Computed values

BaN2 (I4/mmm); r2SCAN meta-GGA; conventional cell volume 110.6 Å³; number of atoms in the cell 6
hexagonal H2La2SeTe (P-6m2); DFT (PBEsol); conventional cell volume 123.0 Å³; number of formula units Z 1; volume per atom 20.49 Å³
rhombohedral As3LiZn4 (R-3m); r2SCAN meta-GGA; conventional cell volume (hexagonal axes) 456.7 Å³; number of atoms in the cell 24; volume per atom 19.03 Å³
MgMn2F6 (R-3); r2SCAN+rVV10; conventional cell volume (hexagonal axes) 384.5 Å³; number of formula units Z 3; volume per atom 14.24 Å³
tetragonal AgAuCl6Cs2 (I4/mmm); MACE-MPA-0 (machine-learned potential); conventional cell volume 633.4 Å³; number of formula units Z 2
rhombohedral Mo3Si2W3 (R32); WC; conventional cell volume (hexagonal axes) 353.3 Å³; number of formula units Z 3
Er2TeS (R3m); r2SCAN+rVV10; conventional cell volume (hexagonal axes) 283.2 Å³; number of atoms in the cell 12
tetragonal AgSc3Zn2 (P4/mmm); r2SCAN meta-GGA; conventional cell volume 113.7 Å³; number of atoms in the cell 6; volume per atom 18.95 Å³
trigonal CCuNb2S2 (P3m1); r2SCAN meta-GGA; conventional cell volume (Z = 1) 88.11 Å³
orthorhombic Sn (Imma); PET-MAD-S 1.6 (machine-learned potential); conventional cell volume (4 atoms) 109.9 Å³; volume per atom 27.47 Å³
orthorhombic B4ScW2 (Immm); r2SCAN meta-GGA; conventional cell volume 139.7 Å³; number of atoms in the cell 14; volume per atom 9.980 Å³
cubic BaNiO6SbSr (F-43m); r2SCAN meta-GGA; conventional cell volume 498.6 Å³; number of formula units Z 4